Computed values

When PtAlNi (P3m1) is calculated with r2SCAN, the formation energy is -0.4 eV per atom.
When C12H10Cl2HgN2O4 (P-1) (under 0.5 GPa) is calculated with HSE12, the calculated smallest direct gap is 3.767 eV.
We ran r2SCAN on SrAlH5 (strontium aluminum hydride) (Pbcm) (at 600 kelvin) and found that its frequency below which heat is carried in 100 nm grains (50%) is 70 cm-1 and its frequency below which heat is carried in 100 nm grains (90%) is 564 cm-1.
When intermetallic ErRhSn (P-62m) is calculated with r2SCAN, the electrons per atom (filled shells, Sn 5p) is 2.8 and the band centre from the Fermi level (filled shells, Sn 5p) is -2.87 eV.
We ran r2SCAN on intermetallic Lu2Cu2In (P4/mbm) and found that its electrons per atom (filled shells, Lu 5d) is 2.3, its band centre from the Fermi level (filled shells, Lu 5d) is -2.32 eV, its electrons per atom (filled shells, Lu 4f) is 14, its band centre from the Fermi level (filled shells, Lu 4f) is -4.93 eV, its electrons per atom (filled shells, Cu 3d) is 9.7 and its band centre from the Fermi level (filled shells, Cu 3d) is -3.43 eV.
We ran r2SCAN+rVV10 on CuAuSe2 (copper gold selenide) (C2/m) and found that its formation energy is -0.1 eV per atom.
When scandium zirconate (P-1) (temperature: 300, mass of: Sc, mass: 91.2) is calculated with Boltzmann equation in the hybrid HSE06, with Sc's mass set to 91.2, the share of the lattice thermal conductivity that is tunnelling between modes at 300 K by the Boltzmann equation in HSE06, with one element's mass changed is 27.24 %, the share of the heat-carrying phonons' scattering that is by four-phonon collisions at 300 K by the Boltzmann equation in HSE06, with one element's mass changed is 13.1 %, the free path beyond which half of the heat is carried at 300 K by the Boltzmann equation in HSE06, with one element's mass changed is 42.3 nm, the lattice thermal conductivity along a at 300 K by the Boltzmann equation in HSE06, with one element's mass changed is 2.99 W/(m K), the lattice thermal conductivity along b at 300 K by the Boltzmann equation in HSE06, with one element's mass changed is 3.36 W/(m K) and the lattice thermal conductivity along c at 300 K by the Boltzmann equation in HSE06, with one element's mass changed is 3.11 W/(m K).
We ran PBEsol on GeSe4Sn (P2221) (2/2 superlattice) and found that its volume is 29 Å³ per atom.
We ran PBEsol on corundum-type V2O3 (R-3c) (+0.5% biaxial strain in the (11-20) plane) (remark: doubtful) and found that its reflectance at 589 nm is 51.44 %, its refractive index at 589 nm is 2.223, its extinction coefficient at 589 nm is 2.815, its refractive index at 193 nm is 2.374 and its extinction coefficient at 193 nm is 1.122.
When NaCd2Zn2P3 (sodium cadmium zinc phosphide) (R-3m) (at 300 kelvin) is calculated with r2SCAN, the median free path (heat carriers) is 18 nm, the median speed (heat carriers) is 2.1 km/s and the median lifetime (heat carriers) is 7.5 ps.
When CuSnAs2 (copper tin arsenide) (I-42d) is calculated with r2SCAN, the field gradient Vzz (Cu) is 0.13 ×10²¹ V/m², the field gradient's asymmetry (Cu) is 0.00, the quadrupole coupling size (Cu) is 0.694 MHz, the highest NQR line (Cu) is 0.347 MHz, the field gradient Vzz (Sn) is 0.53 ×10²¹ V/m² and the field gradient's asymmetry (Sn) is 0.00.
When CsAmTe2 (cesium americium telluride) (R-3m) is calculated with r2SCAN+rVV10, the band centre from the Fermi level (filled shells, Te 5s) is -10.25 eV, the electrons per atom (filled shells, Te 5p) is 4.6 and the band centre from the Fermi level (filled shells, Te 5p) is -1.70 eV.
When CdI2-type silicon(IV) sulfide is calculated with Boltzmann equation in r2SCAN+rVV10, the share of the lattice thermal conductivity that is tunnelling between modes at 300 K by the Boltzmann equation in r2SCAN is 0.57 %, the ratio of the best direction's lattice thermal conductivity to the worst's at 300 K by the Boltzmann equation in r2SCAN is 12.25, the lattice thermal conductivity in its worst direction at 300 K by the Boltzmann equation in r2SCAN is 2.90 W/(m K), the mean width of the phonons, as a share of their frequency, at 300 K by the Boltzmann equation in r2SCAN is 1.03 % and the mean lattice thermal conductivity in r2SCAN with dispersion forces at 300 K is 24.65 W/(m K).
We ran r2SCAN+U on Tl2VF6 (thallium vanadium fluoride) (C2/m) and found that its formation energy is -2.6 eV per atom.
When In3AlN4 (indium aluminum nitride) (Pmn21) is calculated with DD-RSH-CAM with spin-orbit coupling, the calculated excess of the least direct gap over the band gap by DD-RSH-CAM is 0.00 eV.
When intermetallic BaZnIn (C2/m) is calculated with r2SCAN, the density is 5.95 g/cm³, the energy above competing phases is 54 meV/atom, the cohesive energy is 2.38 eV/atom and the states at Fermi level is 0.79 per eV per atom.